{"formula": "TiPtSi", "sg": "P63mc", "xc": "PET-OMat-S (machine-learned potential)", "lowest optical phonon at the zone centre (negative if imaginary) [cm⁻¹]": 85.81}
{"formula": "W2MoGeC4", "sg": "P3m1", "case": "+1% biaxial strain in the (11-20) plane", "xc": "DFT (r2SCAN)", "lowest optical phonon at the zone centre (negative if imaginary) [cm⁻¹]": 57.95}